DFT results

Compound; Symmetry; System; Functional; Remark; Only thermodynamically stable charge state [e]
zincite (zinc oxide); -; Ga-F pair (GaZn–FO); HSE06; shallow levels aren't counted; 2
2H-WSe2; P63/mmc; Ta on W's site next to a vacancy of Se; HSE06; shallow levels aren't counted; -1